Calculated properties

## CoSi (cobalt monosilicide) (#216)
revPBE results
volume of the conventional unit cell: 133.2 Å³
number of formula units Z: 4

## Mn24BrF47 (P1)
r2SCAN+U results
conventional cell volume (72 atoms): 945.4 Å³